Simulation summary

Calculations on MnPdP (space group No. 59) (up-down-up-down spin configuration) with r2SCAN (remark: doubtful: it includes the strain energy of another functional's geometry) yield an energy relative to the parallel start of 401.5 meV per Mn atom.